Simulation summary

RhPd$_{3}$Ge$_{4}$ (Pm) was studied in r²SCAN, where its average volume per atom equals 15.8 Å3/atom.

Within r²SCAN, K$_{3}$Ca$_{2}$TaO$_{6}$ (C2/m) is found to have an average volume per atom of 14.9 Å3/atom.

Within r²SCAN, Ni$_{2}$HfAl (P6$_{3}$/mmc) is found to have an ε$_{2}$^inter(3 eV) of 17 and an ε$_{2}$^inter(5 eV) of 8.5.

UPt (Cmcm) (+1.2% biaxial strain in the (001) plane) was studied in PBEsol (remark: doubtful: a label or description may not fit the structure that was computed), where its maximum spin magnetic moment on a single atom equals 0.827 μB.

Within PBEsol, Bi$_{2}$ScAlO$_{6}$ (R$\bar{3}$) is found to have an average volume per atom of 12.1 Å3/atom.

Ba$_{6}$La$_{2}$Fe$_{4}$O$_{15}$ (Cc) was studied in r²SCAN+U, where its J$_{s}$ equals 0.27 T.

Within rev-vdW-DF2, TiPt2S2Se4 (P-3m1) (-2% biaxial strain in the (0001) plane) is found to have an electronic density of states near the Fermi level (within about 0.2 eV) of 0.303 states/eV per atom, an energy relative to the unstrained structure of 7.775 meV/atom and an avg. in-plane stress (+ = tension) of -2.929 GPa.

Within r²SCAN, HoAgGa (C2/m) (remark: 4f moments left out) is found to have a magnetic moment of 0.00 μ_B/atom.

Within r²SCAN, ScZrPd$_{2}$ (Fm$\bar{3}$m) is found to have an optical reflectivity R at 450 nm of 24 %, an optical reflectivity R at 550 nm of 54 %, an optical reflectivity R at 633 nm of 62 % and an optical reflectivity R at 650 nm of 63 %.

Within r²SCAN+SOC, MgHgSn$_{2}$As$_{4}$ (I$\bar{4}$) (remark: The undoped crystal's own electrons and holes change the coefficient by 10 μV/K or more up to 10¹⁸ per cm³ at 300 K, up to 10¹⁹ at 600 K and up to 10²⁰ at 900 K, and the second set's often at heavier doping and lower temperature too. Those values, of which some even have their sign reversed, hang on the gap, and on giving electrons and holes the same relaxation time. r2SCAN usually makes a gap too narrow. HSE06 gives these bands a gap of 0.41 eV) is found to have a thermopower S (undoped, T = 300 K) of -148 μV K⁻¹, a thermopower S (undoped, T = 600 K) of -97 μV K⁻¹ and a thermopower S (undoped, T = 900 K) of -77 μV K⁻¹.

MgGa$_{2}$TeO$_{6}$ (C2/c) was studied in r²SCAN, where its G-modulus equals 51.3 GPa, its Young modulus equals 133 GPa, its ν equals 0.30, its theoretical density equals 5.37 g cm⁻³, its bulk modulus B equals 103 GPa and its universal anisotropy index A^U equals 0.90.

Within PET-OMat-S (machine-learned potential), Sr$_{2}$AgAl (P2$_{1}$/m) (remark: doubtful: it relaxed to a cell whose proportions differ from the given one's by over 8%) is found to have a shear modulus (VRH average) of 9.26 GPa, a Hill Young's modulus E$_{H}$ of 24.89 GPa, a ν$_{H}$ of 0.344, a longitudinal wave speed c$_{L}$ in a polycrystal of 3.171 km s⁻¹, a polycrystalline shear wave velocity of 1.547 km s⁻¹ and an elastic-constant Debye temperature T$_{D}$ of 160.9 K.

Ba$_{4}$HgPb$_{2}$ (R$\bar{3}$m) was studied in r²SCAN, where its average volume per atom equals 43.6 Å3/atom.

Within r²SCAN, Ca2ScRh4As3 (P-4m2) is found to have a 3d-projected local density of states at the Fermi level per eV per calcium atom of 0.27, a 3d-projected local density of states at the Fermi level per eV per scandium atom of 0.45, a 4d-projected local density of states at the Fermi level per eV per rhodium atom of 0.42, a 4s-projected local density of states at the Fermi level per eV per arsenic atom of 0.037 and a 4p-projected local density of states at the Fermi level per eV per arsenic atom of 0.33.

Within r²SCAN+rVV10, amorphous La–Zr–O–N (19.6 at.% La, 19.6 at.% Zr, 45.7 at.% O and 15.2 at.% N) (remark: a learned potential made the glass) is found to have a minimum thermal conductivity at 300 K (Cahill-Pohl model) of 0.81 W/m·K, a κ$_{min}$ (Cahill-Pohl, high-T limit) of 0.89 W/m·K, a longitudinal sound velocity of 4.96 km s⁻¹ and a shear-wave velocity V$_{S}$ of 2.50 km s⁻¹.

P63/mmc Sm(0001) on Fm-3m CaO(100) was studied in r²SCAN+rVV10, where its shortest film–substrate distance equals 2.52 Å and its interface dipole equals 2.61 eV.

Within r²SCAN+SOC, valence-band holes in Rb$_{2}$(OH)Br (P2$_{1}$/m) (remark: The holes are so heavy that they may hop rather than move in bands, which the calculation assumes) is found to have an absolute Seebeck coefficient S(T = 300 K) at doping level N = 1e+18 cm⁻³ of 853 μV K⁻¹, an absolute Seebeck coefficient S(T = 300 K) at doping level N = 1e+19 cm⁻³ of 654 μV K⁻¹, an absolute Seebeck coefficient S(T = 300 K) at doping level N = 1e+20 cm⁻³ of 456 μV K⁻¹ and an absolute Seebeck coefficient S(T = 300 K) at doping level N = 1e+21 cm⁻³ of 257 μV K⁻¹.

BaAg6Sb2 (P4/mmm) was studied in r²SCAN, where its average volume per atom equals 23.5 Å3/atom.

an InGaAs$_{2}$ channel with an a-TiO$_{2}$ dielectric was studied in r²SCAN with hybrid band edges (remark: a learned potential made the glass; this method failed its lab check), where its electron barrier from InGaAs$_{2}$ into TiO$_{2}$ equals 1.386 eV and its hole barrier from InGaAs$_{2}$ into TiO$_{2}$ equals 2.753 eV.

germanium monosulfide (001) [Pnma]/disilicon dinitride oxide (110) [Cmc2$_{1}$] was studied in r²SCAN+rVV10 with HSE06 band edges, where its hole barrier from GeS into Si$_{2}$N$_{2}$O equals 1.83 eV and its electron barrier from Si$_{2}$N$_{2}$O into GeS equals -3.13 eV.

Y$_{2}$CrC$_{2}$ (C2/m) was studied in r²SCAN, where its 4d-projected local density of states at the Fermi level per eV per yttrium atom equals 0.56, its 3d-projected local density of states at the Fermi level per eV per chromium atom equals 0.66 and its 2p-projected local density of states at the Fermi level per eV per carbon atom equals 0.11.

rock salt YSb (Fm$\bar{3}$m) was studied in derived from ABINIT (r²SCAN) and from the RPA on formation and cohesion (on r²SCAN's orbitals), where its abs(ΔE$_{f}$(RPA) − ΔE$_{f}$(DFT)) equals 0.017 eV/atom.

Within r²SCAN, Mg8Ag2Sn (Imm2) is found to have a Mg–Ag nearest-neighbor distance of 2.77 Å and a Mg–Sn nearest-neighbor distance of 2.90 Å.

Nb6AlTe (Pm-3) was studied in r²SCAN (remark: metallic, and in good metals electrons carry most of the heat), where its carrier thermal conductivity at 300 K according to the Wiedemann–Franz law equals 4.0 W/m·K, its bulk modulus divided by modulus of rigidity equals 2.49, its longitudinal speed of sound equals 5.66 km s⁻¹, its transverse acoustic velocity equals 2.89 km s⁻¹, its average elastic wave velocity v$_{m}$ equals 3.24 km s⁻¹, its Debye characteristic temperature equals 369 K and its minimum phonon thermal conductivity equals 0.93 W/m·K.